DFT results

[rVV10] Sn2PbGeSe8 (space group P2/m), +4.5% shear strain between [100] and [010] (remark: without LO-TO splitting): highest-frequency Γ mode without LO–TO splitting = 182 cm^-1
[r2SCAN with HSE06 band edges] Pd₃Sn on c-BN(001) (remark: this method failed its lab check): φ_Bn = 3.40 eV, φ_Bp = 2.38 eV
[r2SCAN with HSE06 band edges] RbNa2BO3 (space group Pmmn), interstitial O, in the growth that favours it most (remark: further charges may be stable): formation energy in the 0 charge state with the Fermi level at the valence band maximum = 2.32 eV, formation energy in the -1 charge state with the Fermi level at the valence band maximum = 4.62 eV, formation energy in the -2 charge state with the Fermi level at the valence band maximum = 7.95 eV
[DFT (PBEsol)] Pb₂GeZnTe₄ (space group No. 65): volume = 29 Å³/atom
[CHGNet 0.3.0 (machine-learned potential)] PtNi (space group No. 166): volume = 13 Å³/atom
[DFT (r2SCAN)] TiZnN₂ (space group No. 33), at 300 K: lattice thermal conductivity (κ_l) along [100] = 25 W/m·K, phonon thermal conductivity along b = 25 W/m·K, lattice thermal conductivity along [001] = 25 W/m·K
[DFT (r2SCAN)] Zn₃PtIr₂Y₃ (space group No. 189): free-carrier plasma frequency = 3.61 eV, v_F,rms = 4.06 ×10⁵ m/s, ρ_0 × λ = 16.9 ×10⁻¹⁶ Ω m², min. plasma freq. = 3.28 eV, maximum plasma energy ħω_p = 4.19 eV, ρλ product along the best axis = 12.0 ×10⁻¹⁶ Ω m²
[HISS] Mn6FeCo5 (space group Immm), (001) surface, 11.9 Å film: N(E) within ~0.2 eV of E_F = 0.246 states/eV per atom, spin polarisation in the vicinity of the Fermi level = -15.61 %, maximum spin magnetic moment on a single atom = 4.011 Bohr magnetons
[r2SCAN+rVV10] TmNd₂Rb₃Te₆ (space group No. 12): formation energy = -1.7 eV atom⁻¹
[r2SCAN+rVV10] C₁₈H₁₄CuN₈O₈S₂ (space group No. 2): electron DOS mass m_de = 7.5 m_e, effective density of states for electrons at room temperature = 5.2e+20 per cm³, energy separation to the next conduction band of the same spin = 0.21 eV, energy separation to the opposite-spin conduction band minimum = 0.27 eV, hole mass = 8.9 m_e, valence-band density-of-states effective mass = 7.7 m_e
[r2SCAN+rVV10] P4/mmm TiAl(110) on I4/mcm Co2B(101): work of separation = 4.35 J/m^2, shortest film–substrate distance = 2.23 Å, ΔΦ (film relative to the substrate) = -0.306 eV
[r2SCAN+rVV10] TaZnBa₂O₆(111) surface (space group No. 225): workfunction = 4.9 eV